Calculated properties

When free carriers (electrons) in Zn2SiSe4 (I-42m, #121) is calculated with r2SCAN + spin-orbit coupling, the S (300 K, doping 1e+18 cm⁻³) is -308 μV/K, the S (300 K, doping 1e+19 cm⁻³) is -132 μV/K and the S (300 K, doping 1e+20 cm⁻³) is -36 μV/K. When free carriers (electrons) in ZnCd2Hg2Se5 (I-4m2, #119) is calculated with HSE06 + spin-orbit coupling, the S (300 K, doping 1e+18 cm⁻³) is -172 μV/K and the S (300 K, doping 1e+19 cm⁻³) is -55 μV/K. When free carriers (electrons) in NbGaSr2O6 (I4/m, #87) is calculated with HSE06 + spin-orbit coupling, the S (300 K, doping 1e+18 cm⁻³) is -673 μV/K, the S (300 K, doping 1e+19 cm⁻³) is -475 μV/K, the S (300 K, doping 1e+20 cm⁻³) is -286 μV/K and the S (300 K, doping 1e+21 cm⁻³) is -131 μV/K. We ran r2SCAN + spin-orbit coupling on free carriers (electrons) in Bi2GeSe4 (R3m, #160) (remark: The undoped crystal's own electrons and holes change the coefficient by 10 μV/K or more up to 10¹⁹ per cm³ at 300 K, up to 10²⁰ at 600 K and up to 10²⁰ at 900 K, and the second set's often at heavier doping and lower temperature too. Those values, of which some even have their sign reversed, hang on the overlap, and on giving electrons and holes the same relaxation time. r2SCAN can close a real gap. HSE06 gives these bands a gap of 0.03 eV) and found that its S (300 K, doping 1e+18 cm⁻³) is 36 μV/K, its S (300 K, doping 1e+19 cm⁻³) is -6 μV/K, its S (300 K, doping 1e+20 cm⁻³) is -75 μV/K and its S (300 K, doping 1e+21 cm⁻³) is -45 μV/K. When free carriers (electrons) in PdCs2I2Br4 (I4/mmm, #139) is calculated with HSE06 + spin-orbit coupling, the S (300 K, doping 1e+18 cm⁻³) is -442 μV/K, the S (300 K, doping 1e+19 cm⁻³) is -250 μV/K, the S (300 K, doping 1e+20 cm⁻³) is -102 μV/K and the S (300 K, doping 1e+21 cm⁻³) is -27 μV/K. We ran HSE06 + spin-orbit coupling on free carriers (electrons) in In2BaTe4 (Cccm, #66) and found that its S (300 K, doping 1e+18 cm⁻³) is -330 μV/K, its S (300 K, doping 1e+19 cm⁻³) is -151 μV/K and its S (300 K, doping 1e+20 cm⁻³) is -65 μV/K. When p-type carriers in ScSbS3 (P21/m, #11) is calculated with r2SCAN + spin-orbit coupling (remark: The undoped crystal's own electrons and holes change the coefficient by 10 μV/K or more up to 10¹⁸ per cm³ at 900 K, and the second set's often at heavier doping and lower temperature too. Those values hang on the gap, and on giving electrons and holes the same relaxation time. r2SCAN usually makes a gap too narrow. HSE06 gives these bands a gap of 1.31 eV), the S (300 K, doping 1e+18 cm⁻³) is 447 μV/K, the S (300 K, doping 1e+19 cm⁻³) is 252 μV/K, the S (300 K, doping 1e+20 cm⁻³) is 89 μV/K and the S (300 K, doping 1e+21 cm⁻³) is 20 μV/K. We ran HSE06 + spin-orbit coupling on free carriers (electrons) in In2Te5 (diindium pentatelluride) (C2/m, #12) and found that its S (300 K, doping 1e+18 cm⁻³) is -405 μV/K, its S (300 K, doping 1e+19 cm⁻³) is -225 μV/K, its S (300 K, doping 1e+20 cm⁻³) is -88 μV/K and its S (300 K, doping 1e+21 cm⁻³) is -24 μV/K. We ran HSE06 + spin-orbit coupling on holes in SrV2O6 (C222) (remark: The holes are so heavy that they may hop rather than move in bands, which the calculation assumes) and found that its S (300 K, doping 1e+18 cm⁻³) is 671 μV/K, its S (300 K, doping 1e+19 cm⁻³) is 473 μV/K, its S (300 K, doping 1e+20 cm⁻³) is 280 μV/K and its S (300 K, doping 1e+21 cm⁻³) is 116 μV/K. When free carriers (electrons) in GaInN2 (Pmc21, #26) is calculated with r2SCAN + spin-orbit coupling, the S (300 K, doping 1e+18 cm⁻³) is -208 μV/K and the S (300 K, doping 1e+19 cm⁻³) is -70 μV/K. We ran HSE06 + spin-orbit coupling on p-type carriers in BiCaO3 (R3, #146) and found that its S (300 K, doping 1e+18 cm⁻³) is 700 μV/K, its S (300 K, doping 1e+19 cm⁻³) is 501 μV/K, its S (300 K, doping 1e+20 cm⁻³) is 304 μV/K and its S (300 K, doping 1e+21 cm⁻³) is 111 μV/K. When p-type carriers in CdAg2GeS4 (I-42m, #121) is calculated with HSE06 + spin-orbit coupling, the S (300 K, doping 1e+18 cm⁻³) is 575 μV/K, the S (300 K, doping 1e+19 cm⁻³) is 379 μV/K, the S (300 K, doping 1e+20 cm⁻³) is 202 μV/K and the S (300 K, doping 1e+21 cm⁻³) is 84 μV/K.